Q: What does r2SCAN give for MoIrPt (Imm2)?
A: The volume-normalized absorption cross section of a small nanosphere in water (400–700 nm) is 6.5 μm²/μm³ and the volume-normalized absorption cross section of a small nanosphere in water (700–1350 nm) is 2.7 μm²/μm³.